Calculated properties

## Ti4Co3 (space group R-3)
r2SCAN results
mean net atomic charge of Ti from Bader analysis: 1.10 e
mean net atomic charge of Co from Bader analysis: -1.46 e

## C8H20N2O2S (space group C2/c)
r2SCAN+rVV10 results
mean net atomic charge of C from Bader analysis: 0.09 e
mean net atomic charge of H from Bader analysis: 0.06 e
mean net atomic charge of O from Bader analysis: -1.42 e
mean net atomic charge of N from Bader analysis: -1.40 e
mean net atomic charge of S from Bader analysis: 3.71 e

## Sc2CoRh (space group Fm-3m, No. 225)
r2SCAN results
mean net atomic charge of Sc from Bader analysis: 1.50 e
mean net atomic charge of Co from Bader analysis: -1.06 e
mean net atomic charge of Rh from Bader analysis: -1.95 e

## Zr3CoSi2 (space group Pnma)
r2SCAN results
mean net atomic charge of Zr from Bader analysis: 1.41 e
mean net atomic charge of Co from Bader analysis: -1.24 e
mean net atomic charge of Si from Bader analysis: -1.50 e

## NiPt (space group P2/m)
r2SCAN results
mean net atomic charge of Ni from Bader analysis: 0.36 e
mean net atomic charge of Pt from Bader analysis: -0.36 e

## Rb3AgS2 (space group R-3c, No. 167)
r2SCAN+rVV10 results
mean net atomic charge of Rb from Bader analysis: 0.79 e
mean net atomic charge of Ag from Bader analysis: 0.07 e
mean net atomic charge of S from Bader analysis: -1.22 e

## Fr3H2Cl (space group P-3m1, No. 164)
r2SCAN+rVV10 results
mean net atomic charge of Fr from Bader analysis: 0.79 e
mean net atomic charge of H from Bader analysis: -0.76 e
mean net atomic charge of Cl from Bader analysis: -0.86 e

## LiSc2Ir (space group Fm-3m)
r2SCAN results
mean net atomic charge of Li from Bader analysis: 0.81 e
mean net atomic charge of Sc from Bader analysis: 1.41 e
mean net atomic charge of Ir from Bader analysis: -3.64 e

## TaNb12Al3 (space group Pmmm, No. 47)
r2SCAN results
mean net atomic charge of Ta from Bader analysis: -0.44 e
mean net atomic charge of Nb from Bader analysis: 0.11 e
mean net atomic charge of Al from Bader analysis: -0.30 e

## BaHg (space group Pm-3m)
r2SCAN results
mean net atomic charge of Ba from Bader analysis: 1.14 e
mean net atomic charge of Hg from Bader analysis: -1.14 e

## Nb2V3Ga (space group R-3m)
r2SCAN results
mean net atomic charge of Nb from Bader analysis: 0.43 e
mean net atomic charge of V from Bader analysis: 0.06 e
mean net atomic charge of Ga from Bader analysis: -1.04 e

## K2PbF4 (space group Pbam, No. 55)
r2SCAN results
mean net atomic charge of K from Bader analysis: 0.89 e
mean net atomic charge of Pb from Bader analysis: 1.56 e
mean net atomic charge of F from Bader analysis: -0.83 e

## NiPt2B (space group Pnma, No. 62)
r2SCAN results
mean net atomic charge of Ni from Bader analysis: 0.33 e
mean net atomic charge of Pt from Bader analysis: -0.32 e
mean net atomic charge of B from Bader analysis: 0.32 e

## Sc2FePdC (space group P4/mmm, No. 123)
r2SCAN results
mean net atomic charge of Sc from Bader analysis: 1.65 e
mean net atomic charge of Fe from Bader analysis: 0.15 e
mean net atomic charge of Pd from Bader analysis: -1.58 e
mean net atomic charge of C from Bader analysis: -1.88 e

## K3Ti2NbO8 (space group P-3m1, No. 164)
r2SCAN results
mean net atomic charge of K from Bader analysis: 0.86 e
mean net atomic charge of Ti from Bader analysis: 2.19 e
mean net atomic charge of Nb from Bader analysis: 2.92 e
mean net atomic charge of O from Bader analysis: -1.23 e

## Sc3Hf2In3 (space group Immm, No. 71)
r2SCAN results
mean net atomic charge of Sc from Bader analysis: 1.34 e
mean net atomic charge of Hf from Bader analysis: 0.06 e
mean net atomic charge of In from Bader analysis: -1.38 e